CrClF2 (I41/amd) was studied in r²SCAN+U, where its largest atom-resolved magnetic moment equals 2.40 μB, its Js equals 0.00 T and its energetic preference for ferromagnetism over the lowest-lying alternative ordering equals -20 meV per magnetic atom.
Lu5Ni2Sn (I4/mcm) was studied in r2SCAN meta-GGA, where its net magnetization equals 0.0 μ_B/atom.
CoSr4O5 (R-3m) was studied in r²SCAN+U, where its formation energy per atom equals -2.6 eV/atom.
Within DFT (PBEsol), NiY6I10 (P-1) (uniaxially strained by +1.5% along [001]) is found to have an E_strain of 0.994 meV per atom and a uniaxial stress σ (positive in tension) of 0.601 GPa.
PtS (P42/mmc) ((001) in-plane biaxial strain of -4.5%) was studied in DFT (PBEsol), where its softest optical mode frequency at q = 0 (negative if unstable) equals 104.6 cm⁻¹.
Within r²SCAN, averaged at 300 K, HfPb2O4 (P21/c) is found to have an average effective mass of holes of 1.85 m0.
V2Ca3Li4N6 (C2/m) was studied in r2SCAN meta-GGA, where its calculated minimum vertical gap between the valence and conduction bands equals 0.43 eV.
Within DFT (PBEsol), AlB2-type ZrB2 (at 5 GPa) is found to have a lattice constant a of 3.135 angstrom, a length of lattice vector c of 3.483 angstrom, a mass per unit volume of 6.320 g cm⁻³, an average distance from each atom to its closest neighbor of 2.044 angstrom, a minimum first-shell coordination distance d_min of B of 1.810 angstrom and a maximum first-shell B–neighbour separation r_max of 1.810 angstrom. In experiments on ZrB2 (C32 (AlB2 type), P6/mmm) at ambient pressure, a = 3.169, c = 3.531 Å. In experiments on ZrB2 (P6/mmm) at ambient pressure, the density is 6.09 g/cm³ (X-ray density).